Simulation summary

Within DFT (r2SCAN), gallium tin oxide (Ga2Sn2O7) in I4/m, No. 87 is found to have a unit cell volume (Z = 8) of 1074 Å³.
Within DFT (r2SCAN), Al3NAs2 in P3m1, No. 156 is found to have a unit cell volume of 219.9 Å³ and a number of atoms in the cell of 12.
Within DFT (r2SCAN), intermetallic Mg2NiPd in Fm-3m, No. 225 is found to have a volume of the unit cell of 236.2 Å³ and a number of atoms in the cell of 16.
CsCN in Pmmn was studied in MACE-MPA-0 (machine-learned potential), where its unit-cell volume equals 188.5 Å³ and its number of atoms in the cell equals 6.